Calculated properties

Ag₃F₈Ta (P1) by r²SCAN+rVV10 → volume of the conventional unit cell (48 atoms) 621.6 Å³
N₂SiZr (P4/mmm) by PET-MAD-S 1.6 (machine-learned potential) → volume of the conventional unit cell 45.03 Å³, number of formula units Z 1, volume per atom 11.26 Å³